First-principles data

With DFT-r2SCAN, we obtain for ordered Hf0.75Zr0.25N (#166) a current spin polarization P (majority minus minority) of 0.00 %, a minimum plasma frequency over all directions of 7.62 eV, a free-carrier plasma frequency along the direction where it is highest of 8.18 eV, a resistivity × mean free path (ρλ) of 7.9 10⁻¹⁶ Ω m², a (ρλ)_min (best transport axis) of 7.6 10⁻¹⁶ Ω m² and a resistivity × electron MFP, worst axis of 8.6 10⁻¹⁶ Ω m². With r²SCAN+rVV10, we obtain for Er15Ga2Si14 (Imm2) a current spin polarization P (majority minus minority) of 0.00 %, a v_F (rms) of 4.41 10⁵ m/s, a minimum plasma frequency over all directions of 1.71 eV, a resistivity × mean free path (ρλ) of 20.4 10⁻¹⁶ Ω m², a (ρλ)_min (best transport axis) of 8.5 10⁻¹⁶ Ω m² and a resistivity × electron MFP, worst axis of 76.7 10⁻¹⁶ Ω m². With DFT-r2SCAN, we obtain for Ir3Re (#194) a current spin polarization P (majority minus minority) of 0.00 %, a minimum plasma frequency over all directions of 5.50 eV, a free-carrier plasma frequency along the direction where it is highest of 5.80 eV, a resistivity × mean free path (ρλ) of 7.6 10⁻¹⁶ Ω m², a (ρλ)_min (best transport axis) of 6.9 10⁻¹⁶ Ω m² and a resistivity × electron MFP, worst axis of 7.9 10⁻¹⁶ Ω m². With DFT-r2SCAN, we obtain for Au4NaSr2 (#2) a current spin polarization P (majority minus minority) of 0.00 %, a minimum plasma frequency over all directions of 2.68 eV, a free-carrier plasma frequency along the direction where it is highest of 4.08 eV, a resistivity × mean free path (ρλ) of 29.0 10⁻¹⁶ Ω m², a (ρλ)_min (best transport axis) of 19.0 10⁻¹⁶ Ω m² and a resistivity × electron MFP, worst axis of 40.9 10⁻¹⁶ Ω m².